## SbVSe4 [P-6m2]
PBE+D3(BJ) results
remark: another spin order may be lower
total spin moment per formula unit: 0.92 μB